Formula, Symmetry, Method, Result
Rb2NaTi3F12, P21/m, r2SCAN+U, principal component of the electric field gradient at the sodium site -0.92 ×10²¹ V/m²; EFG asymmetry (Na) 0.52; magnitude of the Na quadrupole coupling constant 2.32 MHz; highest Na NQR frequency 1.21 MHz
CsGdCdSe3, Cmcm, r2SCAN+rVV10, principal component of the electric field gradient at the cesium site 4.82 ×10²¹ V/m²; EFG asymmetry (Cs) 0.18; magnitude of the Cs quadrupole coupling constant 0.399 MHz; highest Cs NQR frequency 0.085 MHz; principal component of the electric field gradient at the gadolinium site 7.38 ×10²¹ V/m²; EFG asymmetry (Gd) 0.47
Cs2CdFe(CN)6, Fm-3m, r2SCAN, principal component of the electric field gradient at the cesium site 0.00 ×10²¹ V/m²; principal component of the electric field gradient at the cadmium site 0.00 ×10²¹ V/m²; principal component of the electric field gradient at the iron site 0.00 ×10²¹ V/m²; principal component of the electric field gradient at the carbon site -6.26 ×10²¹ V/m²; EFG asymmetry (C) 0.00; principal component of the electric field gradient at the nitrogen site -5.53 ×10²¹ V/m²
ZnPdP2O7, Imma, r2SCAN, principal component of the electric field gradient at the zinc site -9.69 ×10²¹ V/m²; EFG asymmetry (Zn) 0.07; magnitude of the Zn quadrupole coupling constant 28.6 MHz; highest Zn NQR frequency 8.56 MHz; principal component of the electric field gradient at the phosphorus site 4.63 ×10²¹ V/m²; EFG asymmetry (P) 0.42
Li6WN4 (lithium nitridotungstate), P42/nmc, r2SCAN, principal component of the electric field gradient at the tungsten site 24.1 ×10²¹ V/m²; EFG asymmetry (W) 0.00; principal component of the electric field gradient at the nitrogen site -1.59 ×10²¹ V/m²; EFG asymmetry (N) 0.86; magnitude of the N quadrupole coupling constant 0.784 MHz; highest N NQR frequency 0.756 MHz
Ra2ScAmO6, Fm-3m, r2SCAN, principal component of the electric field gradient at the radium site 0.011 ×10²¹ V/m²; EFG asymmetry (Ra) 0.00; principal component of the electric field gradient at the scandium site 0.007 ×10²¹ V/m²; EFG asymmetry (Sc) 0.00; magnitude of the Sc quadrupole coupling constant 0.037 MHz; highest Sc NQR frequency 0.008 MHz
quadruple perovskite Cu3CdFe4O12, -, r2SCAN+U, principal component of the electric field gradient at the iron site -3.11 ×10²¹ V/m²; EFG asymmetry (Fe) 0.42; principal component of the electric field gradient at the oxygen site -10.1 ×10²¹ V/m²; EFG asymmetry (O) 0.35; magnitude of the O quadrupole coupling constant 6.24 MHz; highest O NQR frequency 1.83 MHz
BaOsF6, R-3, r2SCAN, principal component of the electric field gradient at the barium site 4.83 ×10²¹ V/m²; EFG asymmetry (Ba) 0.00; magnitude of the Ba quadrupole coupling constant 27.6 MHz; highest Ba NQR frequency 13.8 MHz; principal component of the electric field gradient at the fluorine site 13.3 ×10²¹ V/m²; EFG asymmetry (F) 0.10